Simulation summary

formula, space group, functional, magnetic moment [μB per formula unit]
MgCa2TeO6, "P-1, no. 2", r²SCAN, 0.00
Ta2Ba5O10, "C2, no. 5", r²SCAN, 0.00
AgV(SO4)2, R-3, r2SCAN+U, 2.00
Cs2AgF4, Cmce, BLYP, 1.00